Calculated properties

r²SCAN+rVV10 run on SrLa4Y3Se8 [R-3m] (remark: metallic, and in good metals electrons carry most of the heat) finished: bulk modulus divided by modulus of rigidity = 2.02, longitudinal acoustic velocity = 4.55 km s⁻¹, transverse sound velocity = 2.48 km s⁻¹, mean sound velocity v_m = 2.77 km s⁻¹, Debye temperature T_D = 277 K, minimum lattice thermal conductivity κ_min = 0.60 W/m-K
DFT-r2SCAN run on BaMg3In2 [C2/m] finished: stiffness coefficient c11 = 48.7 GPa, stiffness coefficient c12 = 23.4 GPa, stiffness coefficient c13 = 32.6 GPa, stiffness coefficient c22 = 57.2 GPa, stiffness coefficient c23 = 27.3 GPa, stiffness coefficient c33 = 44.7 GPa